DFT results

La3Co2Si2N3 [I4/mmm]
functional: r2SCAN
E_above_hull: 0.0 meV per atom
cohesion energy: 5.70 eV per atom
electronic density of states at the Fermi level N(EF): 0.35 per eV per atom
γ_bare: 8.2 mJ/(mol K²)
ρ: 6.65 g/cm3

pentlandite-type Co8RuS8
functional: r2SCAN
E_above_hull: 17 meV per atom
cohesion energy: 4.45 eV per atom
electronic density of states at the Fermi level N(EF): 0.33 per eV per atom
γ_bare: 13.1 mJ/(mol K²)
ρ: 5.80 g/cm3

Hf2Zn [I4/mcm]
functional: r2SCAN
E_above_hull: 45 meV per atom
cohesion energy: 4.89 eV per atom
electronic density of states at the Fermi level N(EF): 0.72 per eV per atom
γ_bare: 5.07 mJ/(mol K²)
ρ: 12.16 g/cm3
ΔEf with SOC: -0.156 eV per atom

CaAg2Al [Pnma]
functional: r2SCAN
E_above_hull: 6 meV per atom
cohesion energy: 3.14 eV per atom
electronic density of states at the Fermi level N(EF): 0.32 per eV per atom
γ_bare: 3.08 mJ/(mol K²)
ρ: 5.58 g/cm3

MoZnSn4 [I4/mcm]
functional: r2SCAN
E_above_hull: 101 meV per atom
cohesion energy: 3.27 eV per atom
electronic density of states at the Fermi level N(EF): 0.61 per eV per atom
γ_bare: 8.70 mJ/(mol K²)
ρ: 7.95 g/cm3
ΔEf with SOC: 0.086 eV per atom

Zr6C3ON2 [C2/m]
functional: r2SCAN
E_above_hull: 9 meV per atom
cohesion energy: 7.46 eV per atom
electronic density of states at the Fermi level N(EF): 0.25 per eV per atom
γ_bare: 7.0 mJ/(mol K²)
ρ: 6.89 g/cm3

YNiBC [P4/nmm]
functional: r2SCAN
E_above_hull: 0.0 meV per atom
cohesion energy: 6.25 eV per atom
electronic density of states at the Fermi level N(EF): 0.17 per eV per atom
γ_bare: 1.56 mJ/(mol K²)
ρ: 5.88 g/cm3

Eu3Rh4Pb13 [Pm-3n]
functional: r2SCAN
E_above_hull: 0.0 meV per atom
cohesion energy: 3.63 eV per atom
electronic density of states at the Fermi level N(EF): 0.57 per eV per atom
γ_bare: 26.8 mJ/(mol K²)
ρ: 11.4 g/cm3
ΔEf with SOC: -0.382 eV per atom

Ba2Pd6GaP [R-3m]
functional: r2SCAN
E_above_hull: 3 meV per atom
cohesion energy: 4.26 eV per atom
electronic density of states at the Fermi level N(EF): 0.13 per eV per atom
γ_bare: 3.1 mJ/(mol K²)
ρ: 7.97 g/cm3

Ba2MnScO6 [Fm-3m]
functional: r2SCAN+U
E_above_hull: 37 meV per atom
electronic density of states at the Fermi level N(EF): 0.40 per eV per atom
γ_bare: 9.3 mJ/(mol K²)
ρ: 5.96 g/cm3

Sc3Hf2Co2 [C2/m]
functional: r2SCAN
E_above_hull: 105 meV per atom
cohesion energy: 5.03 eV per atom
electronic density of states at the Fermi level N(EF): 0.79 per eV per atom
γ_bare: 13.02 mJ/(mol K²)
ρ: 7.53 g/cm3
ΔEf with SOC: -0.134 eV per atom

K2Ag2UTe4 [C2/m]
functional: r2SCAN+rVV10
E_above_hull: 0.0 meV per atom
cohesion energy: 3.59 eV per atom
electronic density of states at the Fermi level N(EF): 0.26 per eV per atom
γ_bare: 5.58 mJ/(mol K²)
ρ: 6.10 g/cm3
ΔEf with SOC: -0.897 eV per atom

Ag5ZnGa [P4/mmm]
functional: r2SCAN
E_above_hull: 111 meV per atom
cohesion energy: 2.58 eV per atom
electronic density of states at the Fermi level N(EF): 0.35 per eV per atom
γ_bare: 5.67 mJ/(mol K²)
ρ: 9.10 g/cm3

Mg3Al [P63/mmc]
functional: r2SCAN
E_above_hull: 19 meV per atom
cohesion energy: 2.17 eV per atom
electronic density of states at the Fermi level N(EF): 0.47 per eV per atom
γ_bare: 4.44 mJ/(mol K²)
ρ: 2.01 g/cm3

Co3Zn10 [Fmm2]
functional: r2SCAN
E_above_hull: 14 meV per atom
cohesion energy: 2.27 eV per atom
electronic density of states at the Fermi level N(EF): 0.31 per eV per atom
γ_bare: 9.5 mJ/(mol K²)
ρ: 8.06 g/cm3

HfVCu2Ge4 [P4mm]
functional: r2SCAN
E_above_hull: 51 meV per atom
cohesion energy: 4.54 eV per atom
electronic density of states at the Fermi level N(EF): 0.21 per eV per atom
γ_bare: 3.92 mJ/(mol K²)
ρ: 8.93 g/cm3
ΔEf with SOC: -0.245 eV per atom